DFT results

L10 FePd in P4/mmm, at 600 K; r²SCAN (remark: metallic, and in good metals electrons carry most of the heat; by PBEsol, their part is 320 W/(m K) at 300 K; the lattice part leaves out scattering by electrons, so may be too high); κ_lat (a axis) 4.3 W/(m·K); LTC along the b-axis 4.3 W/(m·K); κ_ph ∥ c 3.4 W/(m·K)
AgIn4AlTe8 in #111, at a temperature of 600 K; r²SCAN+rVV10; phonon thermal conductivity (κ_ph) 0.81 W/(m·K); lattice thermal conductivity κ_pure of isotopically pure material 0.81 W/(m·K); κ_ph with boundary scattering for 100 nm grains 0.63 W/(m·K); lattice heat diffusivity 0.67 mm²/s; volumetric specific heat at constant volume 1.20 MJ/(m³ K); heat-capacity-weighted mean anharmonic linewidth relative to frequency (%) 4.6
TaON in C2/m, at 600 K; r²SCAN; κ_lat (a axis) 3.6 W/(m·K); LTC along the b-axis 6.0 W/(m·K); κ_ph ∥ c 3.5 W/(m·K)
aluminum selenide (Al2Se3) in #44, at a temperature of 300 K; r²SCAN+rVV10; phonon thermal conductivity (κ_ph) 10 W/(m·K); lattice thermal conductivity κ_pure of isotopically pure material 11 W/(m·K); κ_ph with boundary scattering for 100 nm grains 6.3 W/(m·K); lattice heat diffusivity 6.8 mm²/s; volumetric specific heat at constant volume 1.50 MJ/(m³ K); heat-capacity-weighted mean anharmonic linewidth relative to frequency (%) 0.84
Hg2P3Cl in #15, at a temperature of 300 K; r²SCAN; κ_lat (a axis) 1.8 W/(m·K); LTC along the b-axis 1.5 W/(m·K); κ_ph ∥ c 1.6 W/(m·K)
BaBiO2Cl in #63, at a temperature of 300 K; r²SCAN; phonon thermal conductivity (κ_ph) 3.7 W/(m·K); lattice thermal conductivity κ_pure of isotopically pure material 3.7 W/(m·K); κ_ph with boundary scattering for 100 nm grains 2.8 W/(m·K); lattice heat diffusivity 2.2 mm²/s; volumetric specific heat at constant volume 1.66 MJ/(m³ K); heat-capacity-weighted mean anharmonic linewidth relative to frequency (%) 2.6
BaNi(SeO4)2 in R-3, at 600 K; r²SCAN+U; κ_lat (a axis) 1.7 W/(m·K); LTC along the b-axis 1.7 W/(m·K); κ_ph ∥ c 1.1 W/(m·K)
LN-type zinc metatitanate, at a temperature of 300 K; r²SCAN; κ_lat (a axis) 5.2 W/(m·K); LTC along the b-axis 5.2 W/(m·K); κ_ph ∥ c 5.7 W/(m·K)
CaMg2As2 in #164, at a temperature of 600 K; r²SCAN; κ_lat (a axis) 3.4 W/(m·K); LTC along the b-axis 3.4 W/(m·K); κ_ph ∥ c 2.9 W/(m·K)
WAl4 in #8, at a temperature of 300 K; r²SCAN (remark: metallic, and in good metals electrons carry most of the heat; the lattice part leaves out scattering by electrons, so may be too high); κ_lat (a axis) 6.0 W/(m·K); LTC along the b-axis 2.9 W/(m·K); κ_ph ∥ c 5.0 W/(m·K)
CsTbS2 in R-3m, at 300 K; r²SCAN+rVV10; phonon thermal conductivity (κ_ph) 4.0 W/(m·K); lattice thermal conductivity κ_pure of isotopically pure material 4.0 W/(m·K); κ_ph with boundary scattering for 100 nm grains 2.8 W/(m·K); lattice heat diffusivity 2.9 mm²/s; volumetric specific heat at constant volume 1.36 MJ/(m³ K); heat-capacity-weighted mean anharmonic linewidth relative to frequency (%) 1.7
In4GeSb2Te in I-42m, at 600 K; r²SCAN+rVV10; phonon thermal conductivity (κ_ph) 2.6 W/(m·K); lattice thermal conductivity κ_pure of isotopically pure material 2.6 W/(m·K); κ_ph with boundary scattering for 100 nm grains 1.6 W/(m·K); lattice heat diffusivity 2.1 mm²/s; volumetric specific heat at constant volume 1.23 MJ/(m³ K); heat-capacity-weighted mean anharmonic linewidth relative to frequency (%) 3.7
rhodium(III) oxide (Rh2O3) in #167, at a temperature of 600 K; r²SCAN; κ_lat (a axis) 27 W/(m·K); LTC along the b-axis 27 W/(m·K); κ_ph ∥ c 27 W/(m·K)
chalcopyrite Ga2AsP, at a temperature of 300 K; r²SCAN; κ_lat (a axis) 41 W/(m·K); LTC along the b-axis 41 W/(m·K); κ_ph ∥ c 40 W/(m·K); vs measured: GaP0.5As0.5 (alloy, F-43m): thermal conductivity = 0.14 W/(cm K) (polycrystal, 273 K, Te-, Se- or Si-doped, n = 2-4e18 cm-3)
Mg3Nb2O8 in #12, at a temperature of 600 K; r²SCAN; κ_lat (a axis) 5.5 W/(m·K); LTC along the b-axis 5.4 W/(m·K); κ_ph ∥ c 5.2 W/(m·K)
sodalite-type Ca4Al6O12S in #217, at a temperature of 600 K; r²SCAN; phonon thermal conductivity (κ_ph) 2.5 W/(m·K); lattice thermal conductivity κ_pure of isotopically pure material 2.7 W/(m·K); κ_ph with boundary scattering for 100 nm grains 2.1 W/(m·K); lattice heat diffusivity 1.1 mm²/s; volumetric specific heat at constant volume 2.33 MJ/(m³ K)
GaAlO3 in #33, at a temperature of 600 K; r²SCAN; κ_lat (a axis) 2.2 W/(m·K); LTC along the b-axis 1.9 W/(m·K); κ_ph ∥ c 1.8 W/(m·K)
Mg2SeS in #115, at a temperature of 300 K; r²SCAN; κ_lat (a axis) 22 W/(m·K); LTC along the b-axis 22 W/(m·K); κ_ph ∥ c 17 W/(m·K)
YSc2N3 in #164, at a temperature of 600 K; r²SCAN; phonon thermal conductivity (κ_ph) 7.5 W/(m·K); lattice thermal conductivity κ_pure of isotopically pure material 7.5 W/(m·K); κ_ph with boundary scattering for 100 nm grains 5.8 W/(m·K); lattice heat diffusivity 2.4 mm²/s; volumetric specific heat at constant volume 3.12 MJ/(m³ K); heat-capacity-weighted mean anharmonic linewidth relative to frequency (%) 3.9
Cd4Te3S in #31, at a temperature of 300 K; r²SCAN+rVV10; phonon thermal conductivity (κ_ph) 2.8 W/(m·K); lattice thermal conductivity κ_pure of isotopically pure material 2.9 W/(m·K); κ_ph with boundary scattering for 100 nm grains 1.4 W/(m·K); lattice heat diffusivity 2.3 mm²/s; volumetric specific heat at constant volume 1.25 MJ/(m³ K); heat-capacity-weighted mean anharmonic linewidth relative to frequency (%) 2.6
KSmF4 in #62, at a temperature of 600 K; r²SCAN; κ_lat (a axis) 1.5 W/(m·K); LTC along the b-axis 2.2 W/(m·K); κ_ph ∥ c 1.1 W/(m·K)
ilmenite magnesium titanate, at a temperature of 300 K; r²SCAN; κ_lat (a axis) 12 W/(m·K); LTC along the b-axis 12 W/(m·K); κ_ph ∥ c 11 W/(m·K); vs measured: thermal conductivity = 7.53 W/(m K) (commercial dielectric ceramic grade), thermal conductivity = 6.7 W/(m K) (ceramic, 298 K, 1.7% porosity)
Ba4AgAuO6 in #63, at a temperature of 300 K; r²SCAN; phonon thermal conductivity (κ_ph) 2.7 W/(m·K); lattice thermal conductivity κ_pure of isotopically pure material 2.7 W/(m·K); κ_ph with boundary scattering for 100 nm grains 1.9 W/(m·K); lattice heat diffusivity 1.4 mm²/s; volumetric specific heat at constant volume 2.00 MJ/(m³ K); heat-capacity-weighted mean anharmonic linewidth relative to frequency (%) 3.4
Ba3CaF8 in #139, at a temperature of 300 K; r²SCAN; κ_lat (a axis) 2.5 W/(m·K); LTC along the b-axis 2.5 W/(m·K); κ_ph ∥ c 2.3 W/(m·K)
SrCa2N2 in P-3m1, at 300 K; r²SCAN; κ_lat (a axis) 3.3 W/(m·K); LTC along the b-axis 3.3 W/(m·K); κ_ph ∥ c 3.1 W/(m·K)
CaCuAs in P63/mmc, at 600 K; r²SCAN; phonon thermal conductivity (κ_ph) 2.6 W/(m·K); lattice thermal conductivity κ_pure of isotopically pure material 2.6 W/(m·K); κ_ph with boundary scattering for 100 nm grains 2.1 W/(m·K); lattice heat diffusivity 1.3 mm²/s; volumetric specific heat at constant volume 2.06 MJ/(m³ K); heat-capacity-weighted mean anharmonic linewidth relative to frequency (%) 3.2
Ca3SbP in #62, at a temperature of 300 K; r²SCAN+rVV10; phonon thermal conductivity (κ_ph) 1.3 W/(m·K); lattice thermal conductivity κ_pure of isotopically pure material 1.3 W/(m·K); κ_ph with boundary scattering for 100 nm grains 1.2 W/(m·K); lattice heat diffusivity 1.0 mm²/s; volumetric specific heat at constant volume 1.28 MJ/(m³ K); heat-capacity-weighted mean anharmonic linewidth relative to frequency (%) 3.1
ZnS in P3m1, at 300 K; r²SCAN; phonon thermal conductivity (κ_ph) 25 W/(m·K); lattice thermal conductivity κ_pure of isotopically pure material 28 W/(m·K); κ_ph with boundary scattering for 100 nm grains 9.1 W/(m·K); lattice heat diffusivity 13 mm²/s; volumetric specific heat at constant volume 1.91 MJ/(m³ K); heat-capacity-weighted mean anharmonic linewidth relative to frequency (%) 1.8; vs measured: ZnS (cubic, F-43m): thermal conductivity = 27 W/(m K) (single crystal, undoped)
Mg2In2Te5 in P-3m1, at 300 K; r²SCAN+rVV10; phonon thermal conductivity (κ_ph) 1.7 W/(m·K); lattice thermal conductivity κ_pure of isotopically pure material 1.7 W/(m·K); κ_ph with boundary scattering for 100 nm grains 1.2 W/(m·K); lattice heat diffusivity 1.3 mm²/s; volumetric specific heat at constant volume 1.24 MJ/(m³ K); heat-capacity-weighted mean anharmonic linewidth relative to frequency (%) 5.2
La4SiO8 in #62, at a temperature of 600 K; r²SCAN; phonon thermal conductivity (κ_ph) 1.4 W/(m·K); lattice thermal conductivity κ_pure of isotopically pure material 1.4 W/(m·K); κ_ph with boundary scattering for 100 nm grains 1.3 W/(m·K); lattice heat diffusivity 0.57 mm²/s; volumetric specific heat at constant volume 2.50 MJ/(m³ K); heat-capacity-weighted mean anharmonic linewidth relative to frequency (%) 5.0
Y2MnO4(AsO4) in #119, at a temperature of 600 K; r²SCAN+U; κ_lat (a axis) 4.3 W/(m·K); LTC along the b-axis 4.3 W/(m·K); κ_ph ∥ c 6.6 W/(m·K)
BaCaGe in #62, at a temperature of 600 K; r²SCAN; phonon thermal conductivity (κ_ph) 0.70 W/(m·K); lattice thermal conductivity κ_pure of isotopically pure material 0.71 W/(m·K); κ_ph with boundary scattering for 100 nm grains 0.58 W/(m·K); lattice heat diffusivity 0.57 mm²/s; volumetric specific heat at constant volume 1.23 MJ/(m³ K); heat-capacity-weighted mean anharmonic linewidth relative to frequency (%) 5.1